Computed values

crystal	space group	method	result
Zr6RuPt2Si6	Immm	r2SCAN	cell volume V (Z = 2) 505.8 Å³
rhombohedral Cd1 Hg1 Se2	R3m	Stillinger-Weber (force field)	cell volume V (hexagonal axes) 335.0 Å³; number of atoms in the cell 12
CrB-type CaSi	Cmcm	r2SCAN	volume of the unit cell 189.6 Å³; number of atoms in the cell 8
orthorhombic Fe1 O3 Pt1	Cmmm	PBEsol	unit cell volume (Z = 4) 213.4 Å³
RuNbO5	P-1	r2SCAN+rVV10	volume of the conventional unit cell (28 atoms) 312.5 Å³
monoclinic Cl8 Rb1 Sb1 Sr2	P2/m	r2SCAN+rVV10	cell volume 380.5 Å³; number of formula units Z 1
MgGeNAs	P3m1	PBE	volume of the conventional unit cell 74.35 Å³; number of formula units Z 1
beta-LiAsSe2	-	r2SCAN	unit cell volume 362.7 Å³; number of formula units Z 4
orthorhombic C2 Nb1 Ta1	Pmm2	PBE	cell volume V 46.51 Å³; number of atoms in the cell 4
orthorhombic Ni1 Pt1 Sc2 Zn4	Amm2	HSE06	unit cell volume (Z = 2) 262.7 Å³
orthorhombic Cd1 H5 K1 Na2	Immm	PET-OMat-S (machine-learned potential)	volume of the conventional unit cell 270.0 Å³; number of formula units Z 2
rhombohedral Cd1 Pb1 S1 Se1	R3m	PBE	unit cell volume (hexagonal axes) 355.8 Å³; number of formula units Z 3